| Crystal | Symmetry | Functional | Unit cell volume (Z = 2) [Å³] | Volume per atom [Å³] |
|---|---|---|---|---|
| BiRuO5 | P1 | r²SCAN+rVV10 | 220.5 | 15.75 |